Computed values

Q: What does HSE06 give for Mg2Cd2ZnTe5 (I-4m2)?
A: The theoretical largest eigenvalue gap in the neighborhood of the Fermi level is 2.159 eV and the theoretical HOMO-LUMO energy gap ΔEHL is 2.159 eV.